## K3TmSb2O6 (P-3m1), 121Sb Mössbauer spectrum
r²SCAN results
δ(Sb) relative to InSb: 0.67 mm/s
e²qQ for Sb: 13.91 mm/s
principal component of the electric field gradient at the antimony site: -31.7 ×10²¹ V/m²
η of the EFG at Sb: 0.00